DFT results

Within r2SCAN meta-GGA, LaY5Nb2O14 in C2/m is found to have a conventional cell volume (44 atoms) of 587.1 Å³. La4BiP2Te in P2/m was studied in r2SCAN meta-GGA, where its cell volume equals 251.6 Å³, its number of formula units Z equals 1 and its volume per atom equals 31.45 Å³. Within SevenNet-0 (machine-learned potential), Sc2BAlN4 in P3m1 is found to have a unit cell volume of 91.80 Å³ and a number of formula units Z of 1. Rb7K2Pt2C4I5 in P2_1/m was studied in r²SCAN+rVV10, where its unit cell volume (40 atoms) equals 1480 Å³. Within SevenNet-l3i5 (machine-learned potential), Cd2TeS in P4/mmm is found to have a unit cell volume of 99.96 Å³ and a number of formula units Z of 1. Within PET-OMat (a learned potential that was trained on PBE), at its own relaxed structure and not DFT's, pyrite-type OsS2 is found to have a cell volume V (12 atoms) of 181.8 Å³. Within SevenNet-l3i5 (machine-learned potential), tin sulfide (SnS2) in I-42d (remark: doubtful: it relaxed to a cell whose proportions differ from the given one's by over 8%) is found to have a volume of the conventional unit cell of 377.3 Å³ and a number of formula units Z of 4. Within DFT (PBEsol), Zr2Mo2CN in I-4m2 is found to have a volume of the unit cell (12 atoms) of 169.0 Å³ and a volume per atom of 14.08 Å³. Y2Cr4Ga3C3 in C2/c was studied in r2SCAN meta-GGA, where its unit cell volume equals 651.4 Å³ and its number of formula units Z equals 4. Within DFT-LDA, hafnium aluminum carbide (HfAl4C4) in P-3m1 is found to have a conventional cell volume of 204.1 Å³ and a number of atoms in the cell of 18. Within r2SCAN meta-GGA, Y5SnSe4 in I4/m is found to have a unit cell volume (Z = 2) of 505.5 Å³. Within r²SCAN+D4, CuInSbO4 in Imma is found to have a conventional cell volume (Z = 4) of 376.0 Å³. zinc cobalt gallium nitride (Zn2CoGaN) in P4/mmm was studied in DFT (PBE), where its conventional cell volume equals 67.19 Å³ and its number of atoms in the cell equals 5. Within HSE06 hybrid DFT, Ga2N in I41/amd is found to have a unit cell volume (Z = 4) of 155.3 Å³. Within r2SCAN meta-GGA, CeRuC2 in Amm2 is found to have a unit-cell volume (8 atoms) of 112.4 Å³. Within r2SCAN meta-GGA, K2ScCl5 in P4/mmm is found to have a volume of the unit cell of 249.8 Å³ and a number of formula units Z of 1.